Simulation summary

When Bi4Y2LaCa (P2/m) is calculated with r2SCAN+rVV10, the average Bader volume of Ca is 15.5 Å3, the average Bader volume of La is 24.6 Å3, the average Bader volume of Y is 17.8 Å3 and the average Bader volume of Bi is 47.3 Å3.

When Bi2CaB4O10 (P-1) is calculated with r²SCAN, the elastic tensor component C44 is 21.1 GPa, the elastic tensor component C55 is 46.6 GPa, the elastic tensor component C66 is 30.5 GPa, the elastic tensor component C14 is 12.0 GPa, the elastic tensor component C15 is 0.7 GPa and the elastic tensor component C16 is 7.4 GPa.

We ran DD-r2SCANH with spin-orbit coupling on SnSrO2 (P21/m) and found that its calculated bandgap is 3.30 eV.

We ran r²SCAN on Ti3SnO8 (P2/m) and found that its magnetic moment per atom is 0.00 μB/atom.

We ran r2SCAN+rVV10 on AgYSrCl6 (P-31c) and found that its ΔEf is -2.29 eV atom⁻¹.

We ran r²SCAN on AgZnS2O8 (C2/m) and found that its ρ is 4.13 g/cm^3.

We ran r²SCAN on Sc4ZrAl5 (P4/mmm) and found that its unscreened intraband plasma energy is 2.93 eV, its minimum unscreened ħω_p over polarizations is 2.23 eV, its ħω of the lowest plasmon is 14.91 eV, its plasmonic figure of merit −ε′/ε″ at 633 nm is 0.03, its absorptance averaged over the solar spectrum in the opaque limit is 43 % and its light transmittance τv of a 10 nm layer is 18 %.

We ran r2SCAN and r2SCAN+rVV10 on K3BP2 (C2/c) and found that its low-frequency dielectric constant is 8.1.

When InBaSi2Ge (Imm2) (cell parameters taken from BaInGa2Ge) is calculated with GGA-PBEsol, the calculated bandgap is 0.00 eV.

When GaPd6W (P4/mmm) is calculated with r²SCAN, the on-site magnetic moment m_W is 0.45 μ_B.

We ran r2SCAN+U on NiRa2Te3O12 (R-3m) and found that its formation energy relative to the convex hull is 17 meV/atom, its ρ is 6.89 g/cm^3 and its formation energy with SOC is -1.707 eV atom⁻¹.

We ran r2SCAN+rVV10 with HSE06 band edges on F-43m cadmium telluride (110) with a P-43m copper niobium sulfide (110) overlayer and found that its valence band offset (Cu3NbS4 relative to CdTe) is -0.358 eV and its conduction band offset (Cu3NbS4 relative to CdTe) is 0.929 eV.

When L21 MnPd2Ge is calculated with r²SCAN, the imaginary part of the dielectric constant due to interband transitions at 3 eV is 10 and the imaginary part of the dielectric constant due to interband transitions at 5 eV is 8.3.

When RhYSi3 (I4mm) is calculated with r²SCAN, the unscreened intraband plasma energy is 4.42 eV, the minimum unscreened ħω_p over polarizations is 4.08 eV, the ħω of the lowest plasmon is 17.54 eV, the plasmonic figure of merit −ε′/ε″ at 633 nm is 0.01, the absorptance averaged over the solar spectrum in the opaque limit is 42 % and the light transmittance τv of a 10 nm layer is 21 %.

We ran PET-OMAD-S (machine-learned potential) on RhLaTe (F-43m) and found that its lowest q = 0 optical phonon frequency ν_opt (minus sign if imaginary) is 85.06 1/cm.

When SnSrS3 (R-3c) (cell parameters taken from BaSnS3) is calculated with HSE, the calculated smallest direct gap is 0.884 eV.

When SnInSr2 (Fm-3m) is calculated with r²SCAN, the nearest-neighbour Sr–In distance is 3.51 Å and the nearest-neighbour Sr–Sn distance is 3.51 Å.

We ran DFT-LDA on Ta6CN2 (P312) and found that its ΔEf is -1.14 eV atom⁻¹.

We ran r2SCAN+SOC on p-type conduction in Re2ZnSr4O12 (R-3m) and found that its S at carrier concentration 1e+18 cm⁻³ and T = 300 K is 772 μV K⁻¹, its S at carrier concentration 1e+19 cm⁻³ and T = 300 K is 573 μV K⁻¹, its S at carrier concentration 1e+20 cm⁻³ and T = 300 K is 375 μV K⁻¹ and its S at carrier concentration 1e+21 cm⁻³ and T = 300 K is 176 μV K⁻¹.

We ran HSE06+SOC on p-type conduction in molybdenite (MoS2) (P63/mmc) and found that its S at carrier concentration 1e+18 cm⁻³ and T = 600 K is 538 μV K⁻¹, its S at carrier concentration 1e+19 cm⁻³ and T = 600 K is 342 μV K⁻¹, its S at carrier concentration 1e+20 cm⁻³ and T = 600 K is 162 μV K⁻¹ and its S at carrier concentration 1e+21 cm⁻³ and T = 600 K is 48 μV K⁻¹.

We ran r²SCAN on ordered Hf0.5Zr0.5Ge2 (Amm2) and found that its mean imaginary part of the interband dielectric function from 800 to 2500 nm is 35.

When K2HAsO4·6H2O (Cc) is calculated with r²SCAN, the refractive index n for polarisation along θ = 48° from z, φ = 0° from x is 1.468, the n (E ∥ b) is 1.478 and the refractive index n for polarisation along θ = 42° from z, φ = 180° from x is 1.486.

When Pt2MgLaGe2 (P-3m1) is calculated with r²SCAN, the reflectance (λ = 450 nm) is 41 %, the reflectance (λ = 550 nm) is 41 %, the reflectance (λ = 633 nm) is 44 % and the reflectance (λ = 650 nm) is 46 %.

When PtPd3Te6 (Cm) is calculated with GGA-PBEsol, the cell volume per atom is 23.1 Å³ per atom.

We ran r2SCAN+rVV10 with HSE06 band edges on Te on the Al site in chalcopyrite AlLiTe2 (at the allowed chemical potentials that minimize its formation energy) and found that its defect formation energy ΔHD,q (q = -3, EF = EV) is 8.23 eV.

When BiBaAs2 (C2/m) is calculated with r2SCAN+rVV10, the elastic tensor component C46 is 2.8 GPa.

When ThNaRbCl6 (P-31c) is calculated with r2SCAN+rVV10 shifted to the HSE06 gap, the lowest photon energy with direct absorption coefficient α_dir ≥ 1 μm⁻¹ is 6.85 eV, the calculated energy difference ΔE (absorption onset minus band gap) is 0.05 eV, the lowest photon energy with direct absorption coefficient α_dir ≥ 10 μm⁻¹ is 7.00 eV, the direct absorption coefficient at 589 nm is 0.00 per μm and the ideal solar cell efficiency for a 0.5 μm thick absorber with direct absorption only is 0.0 %.

We ran r²SCAN on Ga4Au3PdLa2 (P-4m2) and found that its shear modulus G is 31.1 GPa, its Young's modulus is 84.6 GPa, its lateral contraction ratio ν is 0.36, its ρ is 10.1 g/cm^3, its bulk modulus −V(∂P/∂V) is 103 GPa and its universal anisotropy index A^U is 0.62.

We ran r2SCAN+rVV10 on C14H30N4O10 (P-1) and found that its elastic tensor component C45 is 2.1 GPa, its elastic tensor component C46 is 0.5 GPa and its elastic tensor component C56 is 2.4 GPa.

We ran r2SCAN with HSE06 band edges on an interstitial H atom in Pt2CuS4 (P2/m) (at the allowed chemical potentials that minimize its formation energy) and found that its defect formation energy with EF halfway between the VBM and CBM is 0.96 eV.

When Ba4Sb2N (I4/mmm) is calculated with r2SCAN+rVV10, the total DOS at the Fermi energy calculated with SOC is 0.37 per eV per atom.

When ordered In0.25Ga0.75P (P3m1) ((10-10) in-plane biaxial strain of -2.4%) is calculated with HSE, the calculated bandgap is 1.42 eV.